compound; space group; method; net magnetic moment μ [μ_B/atom]
hexagonal Ba₃(BO₃)P; P6₃/mmc; DFT-r2SCAN; 0.00
hexagonal CsHfO(BO₃); P-62m; DFT-r2SCAN; 0.00
hexagonal Li₁₁Pd₄; P-6m2; DFT-r2SCAN; 0.00
rhombohedral LaCo₃; R-3m; DFT-r2SCAN; 0.00
tetragonal UNiBi₂; P4/nmm; DFT-r2SCAN; 0.00
triclinic KPbVO₄; P-1; DFT-r2SCAN; 0.00
orthorhombic CuCr₂O₇; Cmcm; r2SCAN+U; 0.00
cubic Lu₄Pt₇Ga₆; Im-3m; DFT-r2SCAN; 0.00